DFT results

compound & space group & theory & remark & result \\
\hline
orthorhombic Ta$_{3}$MoSe$_{2}$S$_{6}$ & Imm2, No. 44 & r²SCAN+rVV10 & - & magnetic moment 0.00 μB per formula unit \\
orthorhombic Cr$_{2}$Si$_{5}$O$_{12}$ & F222, No. 22 & r²SCAN+U & - & magnetic moment per formula unit 0.00 μB \\
Cs3TaSe6 & P1 & DFT (r2SCAN) & - & total magnetic moment per formula unit 0.00 μB \\
monoclinic La$_{4}$Ti$_{9}$Si$_{4}$O$_{30}$ & C2/m, No. 12 & r²SCAN+U & - & total spin moment per formula unit 4.00 μB \\
rhombohedral copper iridium oxide (CuIrO$_{2}$) & R$\bar{3}$m, No. 166 & DFT (r2SCAN) & - & net moment 0.00 μB/formula unit \\
tetragonal niobium tungsten sulfide (Nb$_{2}$W$_{7}$S) & P4/nmm, No. 129 & r²SCAN+rVV10 & - & total magnetic moment 0.00 μB/formula unit \\
triclinic NaSiO$_{2}$(OH) & P1, No. 1 & r²SCAN+rVV10 & - & net magnetic moment 0.00 μB per formula unit \\
tetragonal intermetallic Mn$_{2}$AlIn & P4/mmm, No. 123 & v2-sregTM & another spin order may be lower & total magnetic moment 5.45 μB/formula unit \\